1. Lu4In2C3At6 (C2/m): rev-vdW-DF2 unit cell volume (Z = 2) 794.7 Å³, volume per atom 26.49 Å³
2. NaTi4Co3O12 (Immm): PBE+U unit cell volume (40 atoms) 415.2 Å³, volume per atom 10.38 Å³
3. wolframite-type nickel(II) tungstate: DFT-HSE06 unit cell volume 128.3 Å³, number of atoms in the cell 12, volume per atom 10.69 Å³
4. InGaTe2 (P4/mmm): DFT-PBEsol unit cell volume (4 atoms) 108.2 Å³
5. TaWMo2 (Fm-3m): DFT (LDA) unit cell volume (16 atoms) 248.5 Å³
6. KVBr2F4 (C2/m): r²SCAN+rVV10 unit cell volume (16 atoms) 313.8 Å³, volume per atom 19.61 Å³
7. ScPdSn (P-62c): DFT-r2SCAN unit cell volume 349.9 Å³, number of atoms in the cell 18, volume per atom 19.44 Å³
8. Ba2MgUO6 (Fm-3m): DFT-PBEsol unit cell volume (Z = 4) 580.9 Å³
9. CoAg2Cu3Sn6 (P3m1): DFT-PBEsol unit cell volume (12 atoms) 230.5 Å³
10. Cu3In2ScO6 (P-3m1): MACE-MPA-0 (machine-learned potential) unit cell volume (12 atoms) 167.3 Å³, volume per atom 13.94 Å³
11. Li7O2I3 (I4/mmm): DFT-r2SCAN unit cell volume (Z = 2) 408.5 Å³
12. Sb4SeTe5 (Cm): DFT (LDA) unit cell volume 600.6 Å³, number of atoms in the cell 20, volume per atom 30.03 Å³
13. Ba3Pd3In (Cmcm): DFT-r2SCAN unit cell volume (28 atoms) 821.8 Å³
14. Bi8Fe5Cr3O24 (P1): r²SCAN+U unit cell volume 492.8 Å³, number of formula units Z 1
15. VW6Tl (P4/nmm): DFT-r2SCAN unit cell volume (Z = 2) 272.5 Å³, volume per atom 17.03 Å³
16. Al2PAs (P3m1): PET-OMat-S (machine-learned potential) unit cell volume (4 atoms) 88.64 Å³
17. Sr2MgCd3 (Cm): DFT-PBEsol (remark: doubtful: two programs disagree under PBEsol) unit cell volume 341.8 Å³, number of atoms in the cell 12
18. IrCo2Ni (P4/mmm): DFT-PBEsol (remark: not the ground state) unit cell volume 45.70 Å³, number of atoms in the cell 4
19. Hf5V2O13 (C2/m): DFT-PBE unit cell volume (Z = 2) 547.6 Å³
20. Tl3NbSe4 (I-43m): DFT-r2SCAN unit cell volume 504.3 Å³, number of atoms in the cell 16, volume per atom 31.52 Å³
21. VNi3 (Fmmm): DFT-PBEsol unit cell volume 172.2 Å³, number of formula units Z 4
22. YBi2MnO6 (P1): r²SCAN+U unit cell volume 145.3 Å³, number of atoms in the cell 10
23. V3Ga (vanadium-gallium) (P6_3/mmc): MACE-MPA-0 (machine-learned potential) unit cell volume 110.3 Å³, number of formula units Z 2
24. Cd3Zn3S2Se4 (P3m1): vdW-DF3-opt1 unit cell volume (Z = 1) 288.0 Å³
25. TiRhCu (Cmcm): DFT-r2SCAN unit cell volume 164.9 Å³, number of formula units Z 4
26. 2H-tungsten disulphide (P6_3/mmc): GFN1-xTB (tight binding) (remark: doubtful: it relaxed to a cell whose proportions differ from the given one's by over 8%) unit cell volume 102.5 Å³, number of formula units Z 2, volume per atom 17.08 Å³
27. Ni3Ag2IrCu9 (Cm): DFT-r2SCAN (remark: doubtful) unit cell volume (Z = 2) 372.8 Å³
28. CaB2O3F2 (C2): DFT-r2SCAN unit cell volume (16 atoms) 151.8 Å³
29. BiI3-type vanadium(III) bromide: DFT (LDA) unit cell volume (hexagonal axes, Z = 6) 590.8 Å³
30. Hf2Si (dihafnium silicide) (I4/mcm): DFT-PBE unit cell volume (12 atoms) 225.8 Å³
31. Ge3C (P3m1): r²SCAN+rVV10 unit cell volume 68.50 Å³, number of atoms in the cell 4, volume per atom 17.12 Å³
32. HgBeTe2 (I-42d): r²SCAN+rVV10 unit cell volume (Z = 4) 444.8 Å³